DFT (r2SCAN) run on Ga7AlO12 (P-1), at 300 K finished: κ_ph = 13 W/(m K), κ_L (isotopically pure) = 13 W/(m K), lattice thermal conductivity of a polycrystal with 100 nm grains = 6.9 W/(m K), lattice contribution to the thermal diffusivity = 4.6 mm²/s, volumetric heat capacity at constant volume = 2.89 MJ/(m³ K), specific-heat-weighted anharmonic phonon linewidth in percent of frequency = 1.3
DFT (r2SCAN) run on Ba1 Ca1 Ge1 (Pnma), at 300 K finished: κ_ph = 1.3 W/(m K), κ_L (isotopically pure) = 1.4 W/(m K), lattice thermal conductivity of a polycrystal with 100 nm grains = 0.95 W/(m K), lattice contribution to the thermal diffusivity = 1.1 mm²/s, volumetric heat capacity at constant volume = 1.21 MJ/(m³ K), specific-heat-weighted anharmonic phonon linewidth in percent of frequency = 2.3